Calculated properties

## Ti-Ta-W compound Ti2TaW3 in Cmmm, orthorhombic
TM results
unit cell volume (12 atoms): 193.8 Å³
volume per atom: 16.15 Å³

## CuPtO2 in Pmmm
DFT-PBE results
cell volume (4 atoms): 49.24 Å³
volume per atom: 12.31 Å³

## HfTiSi (hafnium titanium silicide) in I4/mmm, tetragonal
MS0 results
unit cell volume: 204.0 Å³
number of formula units Z: 4

## Hf-Ni compound HfNi7 in P-6m2, hexagonal
DFT-HSE06 results
remark: doubtful: the cell isn't fully relaxed
unit cell volume (Z = 1): 98.06 Å³

## Rb24La7TiSb16O48 in C2/m, monoclinic
DFT-r2SCAN results
cell volume V: 4049 Å³
number of formula units Z: 2
volume per atom: 21.09 Å³

## RbGaH3 (rubidium gallium hydride) in P-62m, hexagonal
DFT-r2SCAN results
volume of the unit cell (Z = 6): 593.4 Å³

## La-Rh-Sn compound La2Rh3Sn5 in Ibam, orthorhombic
DFT-r2SCAN results
conventional cell volume (40 atoms): 910.8 Å³

## ordered Ga0.25Al0.75N in P-43m, cubic
SevenNet-l3i5 (machine-learned potential) results
unit cell volume: 87.15 Å³
number of atoms in the cell: 8

## W2CuAl5 in P4/mmm
DFT-r2SCAN results
conventional cell volume: 115.4 Å³
number of atoms in the cell: 8

## In5AlN6 (indium aluminum nitride) in P-4m2, tetragonal
DFT (LDA) results
cell volume V: 171.7 Å³
number of atoms in the cell: 12

## Mn2VF6 (manganese vanadium fluoride) in C2/m, monoclinic
r2SCAN+U results
unit cell volume: 215.3 Å³
number of formula units Z: 2
volume per atom: 11.96 Å³

## h-holmium manganite
DFT-PBEsol results
unit cell volume: 357.9 Å³
number of formula units Z: 6
volume per atom: 11.93 Å³

## boron carbide (B13C2)
DFT-HSE06 results
unit cell volume (hexagonal axes, 45 atoms): 331.7 Å³
volume per atom: 7.370 Å³

## FrTlIBr in P2/m, monoclinic
DFT-r2SCAN results
unit cell volume: 388.6 Å³
number of formula units Z: 2

## PbSe (lead selenide) in P6_3/mmc, hexagonal
DFT-PBE results
unit cell volume: 147.2 Å³
number of atoms in the cell: 4

## Ba6Te3SCl2 in C2/m
r2SCAN+rVV10 results
unit cell volume: 889.4 Å³
number of atoms in the cell: 24